First-principles data

Compound, Space group, Case, Functional, Calculated energy band gap [eV], expt.
dichromium trisulfide (Cr2S3), C2/m, -, DFT-HSE06, 1.06, Cr2S3 (phase not stated): band gap 0.9 eV (n-type)
MgMn2Cl6, Pnnm, -, r2SCAN+U+rVV10, 4.36, -
Rb2AgCuF6, P4/mbm, -, r2SCAN+rVV10, 0.00, -
Sc3BiO6, R3, -, DFT-HSE06, 4.18, -
Rb2InGaH4, Pmma, start: r²SCAN, GW (G₀W₀@r2SCAN), 1.59, -
Heusler ZrAu2In, Fm-3m, -, MS2, 0.00, -
HgPO2F2, P-1, -, DFT-HSE06, 4.27, -
Zn(HCO2)2, Imm2, -, DFT-HSE06, 5.14, -
ScFe2P, Fm-3m, start: r²SCAN, GW (G₀W₀@r2SCAN), 0.88, -
MgMn2Ga2Si, P4mm, -, r2SCAN+rVV10, 0.00, -
cristobalite-type boron orthophosphate, -, "(110) biaxial strain, ε = +0.5%", DFT-r2SCAN, 8.23, -
Na5(CN2)2(N3), I4/mmm, start: r²SCAN, GW (G₀W₀@r2SCAN), 5.55, -